r2SCAN+rVV10 predicts that ErCu2ScTe4 (space group P2/m) has a unit cell volume (8 atoms) of 211.5 Å³ and a volume per atom of 26.44 Å³.
CHGNet 0.3.0 (machine-learned potential) gives SnGe (space group F-43m) a unit cell volume of 243.5 Å³, a number of atoms in the cell of 8 and a volume per atom of 30.43 Å³.